DFT results

Pd4CuBi [C2/m, monoclinic] by DFT-r2SCAN => energy above hull 56 meV/atom, cohesive energy 3.91 eV/atom, states at Fermi level 0.39 per eV per atom, unenhanced Sommerfeld coefficient 5.52 mJ/(mol K²), density 12.08 g/cm³, formation energy with spin-orbit coupling -0.111 eV/atom
CrNiSi [Pnma, orthorhombic] by DFT-r2SCAN => energy above hull 0.0 meV/atom, cohesive energy 4.69 eV/atom, states at Fermi level 0.45 per eV per atom, unenhanced Sommerfeld coefficient 3.21 mJ/(mol K²), density 6.25 g/cm³
HfCu5Au6 [Immm, orthorhombic] by DFT-r2SCAN => energy above hull 55 meV/atom, cohesive energy 4.02 eV/atom, states at Fermi level 0.29 per eV per atom, unenhanced Sommerfeld coefficient 8.3 mJ/(mol K²), density 15.15 g/cm³, formation energy with spin-orbit coupling -0.167 eV/atom
Pr6Fe13Zn [I4/mcm, tetragonal] by DFT-r2SCAN => energy above hull 38 meV/atom, states at Fermi level 0.89 per eV per atom, unenhanced Sommerfeld coefficient 41.8 mJ/(mol K²), density 7.09 g/cm³, net moment without 4f moments 0.00 μB per formula unit
AgMnOS [P4/nmm, tetragonal] by DFT-r2SCAN => energy above hull 88 meV/atom, cohesive energy 3.99 eV/atom, states at Fermi level 0.27 per eV per atom, unenhanced Sommerfeld coefficient 2.52 mJ/(mol K²), density 5.40 g/cm³
Y3Rh2Ge3 [Cmcm, orthorhombic] by DFT-r2SCAN => energy above hull 4 meV/atom, cohesive energy 5.39 eV/atom, states at Fermi level 0.41 per eV per atom, unenhanced Sommerfeld coefficient 7.76 mJ/(mol K²), density 7.16 g/cm³
Lu5Pb3 [P6_3/mcm, hexagonal] by DFT-r2SCAN => energy above hull 0.0 meV/atom, cohesive energy 4.35 eV/atom, states at Fermi level 0.49 per eV per atom, unenhanced Sommerfeld coefficient 9.28 mJ/(mol K²), density 11.49 g/cm³, formation energy with spin-orbit coupling -0.603 eV/atom
CeFeSiN [P4/nmm, tetragonal] by DFT-r2SCAN => energy above hull 0.0 meV/atom, cohesive energy 5.56 eV/atom, states at Fermi level 0.72 per eV per atom, unenhanced Sommerfeld coefficient 6.76 mJ/(mol K²), density 6.64 g/cm³